{"formula": "zirconium disilicide", "sg": "#63", "case": "dilute Ta dopant", "xc": "r2SCAN meta-GGA", "remark": "it replaces Zr", "heat of solution at saturation [eV]": 0.77, "change of volume [Å³ per solute atom]": -5.9}
{"formula": "monostrontium ruthenate", "sg": "#167", "case": "dilute Te dopant", "xc": "r2SCAN meta-GGA", "remark": "it replaces Ru", "heat of solution at saturation [eV]": 1.46, "change of volume [Å³ per solute atom]": 5.8}
{"formula": "orthorhombic PtSi", "sg": "Pnma", "case": "dilute Ag solute", "xc": "r2SCAN meta-GGA", "remark": "it replaces Si", "heat of solution at saturation [eV]": 0.08, "change of volume [Å³ per solute atom]": 2.9}
{"formula": "Ta3AlC2 MAX phase", "case": "dilute La dopant", "xc": "r2SCAN meta-GGA", "remark": "it replaces Ta", "heat of solution at saturation [eV]": 3.87, "change of volume [Å³ per solute atom]": 14.4}
{"formula": "tetragonal WSi2", "sg": "I4/mmm", "case": "dilute P solute", "xc": "r2SCAN meta-GGA", "remark": "it replaces Si", "heat of solution at saturation [eV]": 0.68, "change of volume [Å³ per solute atom]": -0.5}
{"formula": "SrCuSn2", "sg": "#63", "case": "dilute Mn dopant", "xc": "r2SCAN meta-GGA", "remark": "it replaces Cu", "heat of solution at saturation [eV]": 0.34, "change of volume [Å³ per solute atom]": 8.4, "solute moment [μB]": 3.9}
{"formula": "MnGa4", "sg": "#229", "case": "dilute Al dopant", "xc": "r2SCAN meta-GGA", "remark": "it replaces Ga", "heat of solution at saturation [eV]": 0.18, "change of volume [Å³ per solute atom]": 0.5}
{"formula": "α-iron disilicide", "case": "dilute Hf dopant", "xc": "r2SCAN meta-GGA", "remark": "it replaces Si", "heat of solution at saturation [eV]": 2.52, "change of volume [Å³ per solute atom]": 11.6}